Simulation summary

The (14-50) surface of Tm6ReO12 (R-3) (ending in Tm2O2 (out of Tm6ReO8) over 2 O, Tm4ReO6 (out of Tm6ReO8) and 2 O) was studied in r²SCAN (remark: 4f levels left out), where its energy of occupied surface states above the valence band maximum equals 0.30 eV and its direction-averaged surface stress (tensile positive) equals 0.5 N/m. Ag2F8Zr (P-3m1) was studied in HSE06, where its computed direct band gap equals 2.78 eV. AlNTi2 (P6_3/mmc) was studied in r²SCAN, where its critical temperature for superconductivity with Coulomb parameter μ* = 0.10 equals 0.00 K and its critical temperature for superconductivity with Coulomb parameter μ* = 0.16 equals 0.00 K. AuCIrY2 (P4/mmm) was studied in r²SCAN, where its average volume per atom equals 19 Å³/atom.